DFT (PBE) run on orthorhombic Ba3Mg2Hf3As10 (No. 38) finished: volume of the conventional unit cell (Z = 2) = 902.7 Å³